Computed values

trigonal RbIrPoO6 in P312 was studied in r²SCAN (remark: other calculations of this phase find no net moment), where its magnetic moment equals 2.00 μB/formula unit. Within GGA-PBEsol, orthorhombic U2CoPtSn in Pmc2_1 (remark: another spin order may be lower) is found to have a total magnetic moment of 2.44 μB/formula unit. orthorhombic NiScInTe3 in Cmcm was studied in r²SCAN+rVV10, where its net magnetic moment equals 0.00 μB per formula unit. Within HSE06+D3, Ag2MgSiS4 in I-42m is found to have a total magnetic moment per formula unit of 0.00 μB. Within r²SCAN, monoclinic LiCrP2O7 in P2_1 is found to have a magnetic moment of 3.00 μB/formula unit. trigonal U2Zr6P9 in P-31m was studied in r²SCAN, where its total spin moment per formula unit equals 4.20 μB. YBiSe3 in Cmc21 was studied in DFT-LDA, where its magnetic moment equals 0.00 μB per formula unit. MnAu2F8 in P21/c was studied in PBE+U, where its total spin moment equals 0.00 μB per formula unit. trigonal LaNiO6Br in P312 was studied in HISS (remark: not the ground state), where its total magnetic moment equals 2.00 μB/formula unit. tetragonal WSbO5 in I-4m2 was studied in r²SCAN+rVV10, where its total magnetic moment equals 0.00 μB per formula unit. Within r²SCAN+rVV10, rhombohedral Cs2AgCrI6 in R-3m is found to have a total magnetic moment of 0.00 μB per formula unit. Within r²SCAN+rVV10, AlPSe2S2 in C2 is found to have a net moment of 0.00 μB/formula unit. Within r²SCAN+U, V2SiO6 in C2 is found to have a total spin moment of 0.00 μB/formula unit. tetragonal Ni12Ga3Sn in P4/mmm was studied in r²SCAN (remark: the magnetic order is undecided), where its total magnetic moment equals 3.17 μB per formula unit. monoclinic CrTiSe4 in P2/m was studied in r²SCAN+rVV10, where its total magnetic moment equals 2.43 μB/formula unit. orthorhombic CrPt5 in Cmmm was studied in r²SCAN, where its magnetic moment equals 0.00 μB/formula unit.